Simulation summary

HSE06 gives AuBiO2 (space group C2/m) a cell volume of 295.9 Å³ and a number of atoms in the cell of 16.